Computed values

- Hf2Si (hafnium silicide) (P-62m): r²SCAN cell volume V 169.8 Å³, number of atoms in the cell 9, volume per atom 18.86 Å³
- Gd-Pt-In compound GdPt2In (P63/mmc): r²SCAN unit-cell volume (Z = 2) 164.0 Å³
- Cd6 Pb2 S1 Se4 Te3 (Fmm2): PET-OMat-S (machine-learned potential) cell volume 2191 Å³, number of formula units Z 4
- rutile-type ZrO2: GGA-PBEsol cell volume V (Z = 2) 76.29 Å³
- ThNi2Si2 (thorium nickel silicide) (I4/mmm): r²SCAN conventional cell volume (10 atoms) 157.7 Å³
- GaAlN2 (P2/m): r²SCAN volume of the conventional unit cell 105.8 Å³, number of atoms in the cell 12, volume per atom 8.816 Å³
- Ag2 Br1 H6 I1 P2 (Pm): GGA-PBEsol unit-cell volume (12 atoms) 207.7 Å³, volume per atom 17.31 Å³
- La2O3 (lanthanum oxide) (Pnma): SevenNet-0+D3(BJ) (machine-learned potential) volume of the conventional unit cell (20 atoms) 310.7 Å³
- B3 F1 O4 (Pnma): r²SCAN volume of the conventional unit cell 376.6 Å³, number of atoms in the cell 32
- Gd3Si7 (gadolinium silicide) (Cmmm): GGA-PBEsol unit cell volume (20 atoms) 370.7 Å³
- Br3 Ca3 Na1 S2 (P3m1): r2SCAN+rVV10 volume of the unit cell (Z = 1) 250.3 Å³
- AlGaZnO4 (aluminum gallium zinc oxide) (R3m): GGA-PBE cell volume (hexagonal axes) 224.7 Å³, number of formula units Z 3, volume per atom 10.70 Å³
- Cs5Ca2As2 (cesium calcium arsenide) (I4/mmm): r2SCAN+rVV10 cell volume (18 atoms) 1004 Å³, volume per atom 55.76 Å³
- Al2 As2 In3 P3 (Imm2): r2SCAN+D3(BJ) volume of the unit cell (20 atoms) 483.1 Å³, volume per atom 24.15 Å³
- ω-Zr (P6/mmm): SevenNet-0 (machine-learned potential) volume of the unit cell 69.64 Å³, number of atoms in the cell 3
- Ta-Pd compound Ta3Pd (Pm-3n): r²SCAN cell volume 137.8 Å³, number of atoms in the cell 8, volume per atom 17.22 Å³
- Ta3NbS8 (Imm2): rev-vdW-DF2 unit cell volume 456.7 Å³, number of atoms in the cell 24
- Fe2 S1 Se1 (P4mm): rev-vdW-DF2 volume of the conventional unit cell 67.91 Å³, number of formula units Z 1
- Cr-Rh compound Cr3Rh5 (Amm2): r²SCAN cell volume 216.6 Å³, number of atoms in the cell 16
- Sc3AlN4 (scandium aluminum nitride) (C2/m): GGA-PBEsol cell volume V 167.6 Å³, number of formula units Z 2
- Bi1 Ca1 Mg1 P1 Sr1 (Cmc21): r²SCAN cell volume (Z = 4) 588.1 Å³, volume per atom 29.40 Å³
- Ta3Se2 (P-3m1): r2SCAN+rVV10 conventional cell volume 101.3 Å³, number of formula units Z 1, volume per atom 20.27 Å³
- NaCl-type SnSe: GGA-PBEsol unit cell volume 209.3 Å³, number of formula units Z 4
- Ta-Pd compound Ta2Pd (P4/nmm): GGA-PBEsol unit cell volume (6 atoms) 99.57 Å³